## Fe4AlGe (C2/m, no. 12)
the filling of voids (a learned potential's choice of filling) results
nitrogen atoms accommodated per host formula unit: 2